Simulation summary

Fe3Si2O8 [#14]
functional: r2SCAN+U
formation energy: -2.28 eV/atom

antifluorite diiridium phosphide
functional: DFT (r2SCAN)
formation energy: -0.47 eV/atom

Pt5Pd2Ta [#139]
functional: DFT (r2SCAN)
formation energy: -0.46 eV/atom

InAgSr [#12]
functional: hybrid DFT (HSE06)
formation energy: -0.39 eV/atom

C3H18N9O8Ta [#7]
functional: r2SCAN+rVV10
formation energy: -0.55 eV/atom

FeBiO4 [#109]
functional: r2SCAN+U
formation energy: -1.26 eV/atom

Nb0.233Ni0.767B [#63], random solid solution
functional: DFT (r2SCAN)
remark: The cell didn't keep the structure that is given, since its atoms moved up to 1.1 Å from their sites, so its values are those of a distorted form
formation energy: -0.28 eV/atom

TaTiF7 [#8]
functional: r2SCAN+U+rVV10
formation energy: -3.40 eV/atom

Zr2SrN3 [#71]
functional: DFT (r2SCAN)
formation energy: -1.64 eV/atom

Tc2Mo2Ti2Sc [#166]
functional: DFT (r2SCAN)
formation energy: -0.28 eV/atom

In3PdIrNb3 [#174]
functional: DFT-PBEsol
formation energy: -0.21 eV/atom

Ni2Co3Te3O16 [Cm]
functional: r2SCAN+U
formation energy: -1.02 eV/atom